compound, space group, method, result
VRuGe, P-6m2, SCAN, unit-cell volume (Z = 1) 41.44 Å³
rock-salt InP, -, LDA, unit-cell volume 159.5 Å³; number of atoms in the cell 8; volume per atom 19.93 Å³
B2 YZn, -, r²SCAN, unit-cell volume (Z = 1) 45.21 Å³
CuPt-ordered GaAlAs2, -, PET-OMAD-S (machine-learned potential), "unit-cell volume (hexagonal axes, 12 atoms) 274.0 Å³; volume per atom 22.83 Å³"
Hf2NbGe2, P4/mbm, r²SCAN, unit-cell volume 180.0 Å³; number of atoms in the cell 10
LuFeO3, Pnma, r²SCAN+rVV10, unit-cell volume 237.8 Å³; number of atoms in the cell 20
4H-SiC, P63mc, GGA-PBEsol, unit-cell volume 83.11 Å³; number of atoms in the cell 8; volume per atom 10.39 Å³
BaLaTi2O6, P4/mmm, SevenNet-0 (machine-learned potential), unit-cell volume (Z = 1) 127.8 Å³; volume per atom 12.78 Å³
YIrSn, Pnma, r²SCAN, unit-cell volume (12 atoms) 254.6 Å³
Ge2SSe, Pmn21, rev-vdW-DF2, unit-cell volume (8 atoms) 177.4 Å³
Y4GeAs3, Pm-3m, r²SCAN, unit-cell volume (Z = 1) 198.7 Å³
Hf2CSn, R3m, LDA, unit-cell volume (hexagonal axes) 199.2 Å³; number of atoms in the cell 12
Hf2O, Pnnm, HSE, unit-cell volume 91.84 Å³; number of formula units Z 2
TiIn4N5, I-4m2, HSE, unit-cell volume (20 atoms) 295.8 Å³
hexagonal Rb3Sb, P63/mmc, PET-MAD-S 1.6 (machine-learned potential), unit-cell volume (Z = 2) 397.2 Å³
TaAl5, P4/mmm, r²SCAN+SOC, unit-cell volume (6 atoms) 97.00 Å³
BaZnOS, Cmcm, GGA-PBEsol, unit-cell volume 301.9 Å³; number of atoms in the cell 16; volume per atom 18.87 Å³
ω-Fe, P6/mmm, MACE-MPA-0 (machine-learned potential), unit-cell volume 35.26 Å³; number of atoms in the cell 3; volume per atom 11.75 Å³
LaRuPbSi, P21/m, vdW-DF3-opt1, unit-cell volume 177.0 Å³; number of atoms in the cell 8
Ba2Pd3PtTl2In2, C2, r²SCAN, unit-cell volume 507.2 Å³; number of atoms in the cell 20
SrCaPt2Cd, Imm2, GGA-PBEsol, unit-cell volume (10 atoms) 230.4 Å³
MnP-type NiSi, Pnma, GGA-PBEsol, unit-cell volume 94.45 Å³; number of atoms in the cell 8
B3AlP4, Cm, GFN1-xTB (tight binding), unit-cell volume 228.1 Å³; number of formula units Z 2
Ag3BiSe4, C2/m, r²SCAN, unit-cell volume (16 atoms) 372.3 Å³